First-principles data

Task: estimate the r2SCAN+rVV10 with HSE06 band edges result for a HgCdTe2(112) [zincblende (110)]/La4O4Se3(110) heterostructure.
Answer: valence offset (film less substrate) 0.52 eV and conduction offset (film less substrate) -1.27 eV

Q: What does r2SCAN give for a N-on-O substitution neighboring a Sr-on-Hf substitution in m-HfO2 (remark: N_O–Sr_Hf(0) has rearranged away from the named sites; the host may rearrange around N_O–Sr_Hf(0))?
A: The binding energy (positive if they attract) (N_O(+2) + Sr_Hf(-2) → N_O–Sr_Hf(0)) is 1.61 eV.

Q: What does HSE06 give for the (010) surface plane of Sr5Zr3F22 (No. 18) (outermost layer F (out of 4 F), subsurface SrZrF, 3 F (out of 4 F), 5 F, F, Sr3Zr, F, 5 F, 4 F, SrZrF, SrZrF, 4 F and 5 F, from the bulk band edges)?
A: The surface electron affinity is 2.37 eV.

Task: estimate the r2SCAN result for Hf4MoIn3 (No. 123).
Answer: volume 20.9 Å³/atom

Task: estimate the rMS-RPBEl result for InB7P6As2 (P3m1) (+0.8% biaxial strain in the (0001) plane).
Answer: density of states within about 0.4 eV of the Fermi level 0.110 states/eV per atom

Q: What does r2SCAN give for Ti5Mn7Sn4 (No. 215)?
A: The energy of formation is -0.24 eV/atom.

Task: estimate the r2SCAN result for the (100) surface plane of MgAu5Ga (No. 123) (outermost layer a half-occupied layer of MgAu2, subsurface Au3Ga).
Answer: work function 4.57 eV

Task: estimate the r2SCAN result for MgCr2Ir3 (No. 123).
Answer: field gradient Vzz (Mg) -0.54 ×10²¹ V/m², field gradient's asymmetry (Mg) 0.00, quadrupole coupling size (Mg) 2.61 MHz, highest NQR line (Mg) 0.784 MHz, field gradient Vzz (Cr) -1.51 ×10²¹ V/m² and field gradient's asymmetry (Cr) 0.00